Calculated properties

[CHGNet 0.3.0+D3(BJ) (machine-learned potential)] beta-Si3N4: volume of the unit cell (Z = 2) = 146.0 Å³
[r2SCAN] Cu1 Ir1 Ti6 (space group #200): volume of the unit cell (8 atoms) = 124.4 Å³
[PBEsol] Cd2 S1 Te1 (space group #141): volume of the unit cell (16 atoms) = 374.4 Å³, volume per atom = 23.40 Å³
[PBEsol] Hf3 Pd2 Ti1 (space group #99): volume of the unit cell = 108.1 Å³, number of atoms in the cell = 6, volume per atom = 18.01 Å³
[PET-OMat-S (machine-learned potential)] Mg1 O8 Te2 Zn1 (space group #3): volume of the unit cell = 139.0 Å³, number of formula units Z = 1, volume per atom = 11.58 Å³
[r²SCAN+rVV10] Se3 Sr2 Y1 (space group #164): volume of the unit cell (Z = 1) = 165.7 Å³
[r2SCAN] SrLaMgTaO6 (space group Pc): volume of the unit cell = 254.0 Å³, number of atoms in the cell = 20, volume per atom = 12.70 Å³
[r²SCAN+rVV10] Be1 Cd1 Pb2 S4 (space group #156): volume of the unit cell (Z = 1) = 205.0 Å³, volume per atom = 25.63 Å³